Calculated properties

* S2Tc3Tl2 [C2/m, no. 12]: r²SCAN+rVV10 (remark: the magnetic order is undecided) total magnetic moment 1.90 μB per formula unit
* BeCuGaSe3 [Cm, no. 8]: r²SCAN+rVV10 total magnetic moment 0.00 μB per formula unit
* CoMnTe2 [P-3m1, no. 164]: DFT (r2SCAN) total magnetic moment 6.01 μB per formula unit
* O2SrZn [Pnma, no. 62]: r²SCAN+rVV10 total magnetic moment 0.00 μB per formula unit
* GdNp2O2Se3 [I4/mmm]: DFT (r2SCAN) total magnetic moment 0.00 μB per formula unit
* CoNi4O5 [I4/m, no. 87]: r²SCAN+U total magnetic moment 0.00 μB per formula unit
* alpha-PbO2-type GeO2: DFT (r2SCAN) total magnetic moment 0.00 μB per formula unit
* CeFeSi [P4/nmm, no. 129]: DFT (PBE) total magnetic moment 0.27 μB per formula unit
* AlMg6S8 [Fm-3m, no. 225]: DFT (r2SCAN) total magnetic moment 0.00 μB per formula unit
* MnSc2O4 [Fd-3m]: r²SCAN+U total magnetic moment 0.00 μB per formula unit
* Cs5GdTe4 [Pmmn]: DFT (PBE) total magnetic moment 7.0 μB per formula unit
* Al3S4 [Fd-3m, no. 227]: DFT (r2SCAN) total magnetic moment 0.00 μB per formula unit
* Cu4LaRh [Cmmm, no. 65]: DFT (r2SCAN) total magnetic moment 0.00 μB per formula unit
* F5SrTi [C2/c, no. 15]: DFT-LDA (remark: other calculations of this phase find no net moment) total magnetic moment 1.00 μB per formula unit
* AuCeGa [Imm2, no. 44]: DFT (r2SCAN) total magnetic moment 1.09 μB per formula unit
* C3TaU2 [P-3m1, no. 164]: DFT (PBE) total magnetic moment 0.00 μB per formula unit